Simulation summary

SO$_2$ClF (Pca2$_1$) by r2SCAN+rVV10 → formation energy relative to the convex hull 0.0 meV per atom, atomization energy per atom 3.46 eV/atom, theoretical density 2.25 g/cm^3
BaAgAuS2 (Cmme) by r²SCAN → formation energy relative to the convex hull 37 meV per atom, atomization energy per atom 3.90 eV/atom, theoretical density 7.19 g/cm^3, DFT+SOC formation energy -1.047 eV/atom
MgGaAlTe$_3$Se (P1) by r2SCAN+rVV10 → formation energy relative to the convex hull 27 meV per atom, atomization energy per atom 3.41 eV/atom, theoretical density 4.57 g/cm^3, DFT+SOC formation energy -0.715 eV/atom
KLiPa$_2$S$_5$ (I4/mcm) by r²SCAN → formation energy relative to the convex hull 0.0 meV per atom, atomization energy per atom 5.17 eV/atom, theoretical density 5.46 g/cm^3, DFT+SOC formation energy -1.845 eV/atom